Calculations on monoclinic La4 Mn5 O22 Si4 (space group No. 12) with r2SCAN+U shifted to the HSE06 gap yield a calculated absorption onset relative to the band gap of 0.63 eV, a direct absorption edge (α = 10 μm⁻¹) of 3.35 eV, a direct optical absorption coefficient α at λ = 589 nm of 0.00 per μm and a photovoltaic efficiency limit of a 0.5 μm film from direct optical transitions of 5.6 %.
With r2SCAN meta-GGA, we obtain for filled skutterudite PrOs4P12 a shear modulus μ of 121 GPa, a modulus of elasticity in tension of 298 GPa, a Poisson's ratio (μ) of 0.23, a ρ of 7.94 g/cm³, a bulk modulus −V(∂P/∂V) of 187 GPa and a universal anisotropy index (5G_V/GR + KV/KR − 6) of 0.00.
With r2SCAN+rVV10, we obtain for R-3c LaAlO3(11-20) on P3121 Te(10-10) a work of separation W_sep of 0.366 J m⁻², a shortest nearest-neighbor distance across the interface of 2.99 Å and an interface dipole potential step ΔV of 0.178 eV.
With HSE06 hybrid DFT, we obtain for antisite In on the S sublattice in orthorhombic In1 La1 S3 (space group No. 62) (site 4c at 0.35 0.25 0.51) (remark: further charges may be stable) a (3+/2+) triple donor level above the valence band of 1.12 eV, a (3+/2+) triple donor level below the conduction band of 0.67 eV, a (2+/0) transition level above the valence band of 1.48 eV, a (2+/0) transition level below the conduction band of 0.31 eV, a (0/1−) acceptor level above the valence band of 1.50 eV and a (0/1−) acceptor level below the conduction band of 0.29 eV.